Calculated properties

1. NbV3O8 (Cm): r2SCAN+U shifted to the HSE06 gap theoretical onset energy in excess of the band gap Eg 0.06 eV, E_onset (direct absorption, α = 10/μm) 2.31 eV, α_dir(589 nm) 0.00 per μm, limiting efficiency of a 0.5-micrometre-thick solar cell based on the direct absorption spectrum 15.8 %
2. LaCe2UO8 (Pmmm): r2SCAN+U shifted to the HSE06 gap theoretical onset energy in excess of the band gap Eg 0.13 eV, E_onset (direct absorption, α = 10/μm) 2.49 eV, α_dir(589 nm) 0.00 per μm, limiting efficiency of a 0.5-micrometre-thick solar cell based on the direct absorption spectrum 11.4 %
3. Li3PmTm2Te6 (C2/m): r2SCAN+rVV10 shifted to the HSE06 gap (remark: 4f levels left out) theoretical onset energy in excess of the band gap Eg 1.22 eV, E_onset (direct absorption, α = 10/μm) 2.87 eV, α_dir(589 nm) 0.00 per μm, limiting efficiency of a 0.5-micrometre-thick solar cell based on the direct absorption spectrum 5.0 %
4. RbRuF5 (C2/c): r2SCAN shifted to the HSE06 gap theoretical onset energy in excess of the band gap Eg 0.04 eV, E_onset (direct absorption, α = 10/μm) 3.45 eV, α_dir(589 nm) 0.00 per μm, limiting efficiency of a 0.5-micrometre-thick solar cell based on the direct absorption spectrum 6.4 %
5. Sr3Cu2O4Cl2 (I4/mmm): r2SCAN shifted to the HSE06 gap theoretical onset energy in excess of the band gap Eg 0.94 eV, E_onset (direct absorption, α = 10/μm) 3.39 eV, α_dir(589 nm) 0.00 per μm, limiting efficiency of a 0.5-micrometre-thick solar cell based on the direct absorption spectrum 1.2 %
6. LaRuSbO6 (P312): r2SCAN shifted to the HSE06 gap theoretical onset energy in excess of the band gap Eg 0.00 eV, E_onset (direct absorption, α = 10/μm) 1.82 eV, α_dir(589 nm) 13 per μm, limiting efficiency of a 0.5-micrometre-thick solar cell based on the direct absorption spectrum 24.8 %
7. BiNiSc2O6 (R3): r2SCAN+U shifted to the HSE06 gap theoretical onset energy in excess of the band gap Eg 0.14 eV, E_onset (direct absorption, α = 10/μm) 1.24 eV, α_dir(589 nm) 0.20 per μm, limiting efficiency of a 0.5-micrometre-thick solar cell based on the direct absorption spectrum 15.8 %
8. KReH2Cl8 (P-1): r2SCAN+rVV10 shifted to the HSE06 gap theoretical onset energy in excess of the band gap Eg 0.01 eV, E_onset (direct absorption, α = 10/μm) 1.27 eV, α_dir(589 nm) 0.34 per μm, limiting efficiency of a 0.5-micrometre-thick solar cell based on the direct absorption spectrum 19.7 %
9. C20H18N4 (P-1): r2SCAN+rVV10 shifted to the HSE06 gap theoretical onset energy in excess of the band gap Eg 0.09 eV, E_onset (direct absorption, α = 10/μm) 2.89 eV, α_dir(589 nm) 0.00 per μm, limiting efficiency of a 0.5-micrometre-thick solar cell based on the direct absorption spectrum 4.9 %
10. Li2UGeSe4 (P2/m): r2SCAN shifted to the HSE06 gap theoretical onset energy in excess of the band gap Eg 0.28 eV, E_onset (direct absorption, α = 10/μm) 2.23 eV, α_dir(589 nm) 3.9 per μm, limiting efficiency of a 0.5-micrometre-thick solar cell based on the direct absorption spectrum 21.5 %
11. NaFeNbSe3 (P2_1/m): r2SCAN shifted to the HSE06 gap theoretical onset energy in excess of the band gap Eg 0.30 eV, E_onset (direct absorption, α = 10/μm) 1.25 eV, α_dir(589 nm) 24 per μm, limiting efficiency of a 0.5-micrometre-thick solar cell based on the direct absorption spectrum 22.5 %
12. tetragonal Rb2TeI6 (P4/mnc): r2SCAN+rVV10 shifted to the HSE06 gap theoretical onset energy in excess of the band gap Eg 0.35 eV, E_onset (direct absorption, α = 10/μm) 2.44 eV, α_dir(589 nm) 0.00 per μm, limiting efficiency of a 0.5-micrometre-thick solar cell based on the direct absorption spectrum 13.2 %
13. CaWON2 (Pmc2_1): r2SCAN shifted to the HSE06 gap theoretical onset energy in excess of the band gap Eg 0.20 eV, E_onset (direct absorption, α = 10/μm) 3.09 eV, α_dir(589 nm) 0.00 per μm, limiting efficiency of a 0.5-micrometre-thick solar cell based on the direct absorption spectrum 8.9 %
14. La2ZrN2Te2 (I4/mmm): r2SCAN shifted to the HSE06 gap theoretical onset energy in excess of the band gap Eg 0.41 eV, E_onset (direct absorption, α = 10/μm) 2.07 eV, α_dir(589 nm) 11 per μm, limiting efficiency of a 0.5-micrometre-thick solar cell based on the direct absorption spectrum 24.1 %
15. Cs2SeBr4Cl2 (I4/mmm): r2SCAN+rVV10 shifted to the HSE06 gap theoretical onset energy in excess of the band gap Eg 0.38 eV, E_onset (direct absorption, α = 10/μm) 3.00 eV, α_dir(589 nm) 0.00 per μm, limiting efficiency of a 0.5-micrometre-thick solar cell based on the direct absorption spectrum 4.7 %
16. RbAcPtO3 (C2/m): r2SCAN shifted to the HSE06 gap theoretical onset energy in excess of the band gap Eg 1.43 eV, E_onset (direct absorption, α = 10/μm) 3.83 eV, α_dir(589 nm) 0.00 per μm, limiting efficiency of a 0.5-micrometre-thick solar cell based on the direct absorption spectrum 1.0 %
17. VOI (Pmmn): r2SCAN+U+rVV10 shifted to the HSE06 gap theoretical onset energy in excess of the band gap Eg 0.16 eV, E_onset (direct absorption, α = 10/μm) 3.34 eV, α_dir(589 nm) 3.0 per μm, limiting efficiency of a 0.5-micrometre-thick solar cell based on the direct absorption spectrum 22.0 %
18. Ni2Mn3Cr(PO4)6 (P1): r2SCAN+U shifted to the HSE06 gap theoretical onset energy in excess of the band gap Eg 0.10 eV, E_onset (direct absorption, α = 10/μm) 2.55 eV, α_dir(589 nm) 0.00 per μm, limiting efficiency of a 0.5-micrometre-thick solar cell based on the direct absorption spectrum 17.8 %
19. PbPuTiO6 (P-31c): r2SCAN shifted to the HSE06 gap theoretical onset energy in excess of the band gap Eg 0.45 eV, E_onset (direct absorption, α = 10/μm) 2.95 eV, α_dir(589 nm) 0.00 per μm, limiting efficiency of a 0.5-micrometre-thick solar cell based on the direct absorption spectrum 12.5 %
20. PbAuF4 (P-1): r2SCAN+rVV10 shifted to the HSE06 gap theoretical onset energy in excess of the band gap Eg 0.00 eV, E_onset (direct absorption, α = 10/μm) 2.80 eV, α_dir(589 nm) 0.00 per μm, limiting efficiency of a 0.5-micrometre-thick solar cell based on the direct absorption spectrum 12.2 %
21. CuScSnSe3 (Cmcm): r2SCAN shifted to the HSE06 gap theoretical onset energy in excess of the band gap Eg 0.59 eV, E_onset (direct absorption, α = 10/μm) 2.43 eV, α_dir(589 nm) 3.5 per μm, limiting efficiency of a 0.5-micrometre-thick solar cell based on the direct absorption spectrum 16.1 %
22. Ac2Cu2O5 (C2/m): r2SCAN shifted to the HSE06 gap theoretical onset energy in excess of the band gap Eg 0.30 eV, E_onset (direct absorption, α = 10/μm) 3.11 eV, α_dir(589 nm) 0.00 per μm, limiting efficiency of a 0.5-micrometre-thick solar cell based on the direct absorption spectrum 3.0 %
23. RbTe3 (C2/m): r2SCAN+rVV10 shifted to the HSE06 gap theoretical onset energy in excess of the band gap Eg 0.27 eV, E_onset (direct absorption, α = 10/μm) 0.82 eV, α_dir(589 nm) 50 per μm, limiting efficiency of a 0.5-micrometre-thick solar cell based on the direct absorption spectrum 5.4 %
24. BiIBr4 (C2/c): r2SCAN shifted to the HSE06 gap+SOC theoretical onset energy in excess of the band gap Eg 0.28 eV, E_onset (direct absorption, α = 10/μm) 2.91 eV, α_dir(589 nm) 0.00 per μm, limiting efficiency of a 0.5-micrometre-thick solar cell based on the direct absorption spectrum 13.9 %